## Be₄FeSn (F4̄3m, no. 216)
BEEF-vdW results
unit cell volume (24 atoms): 242.8 Å³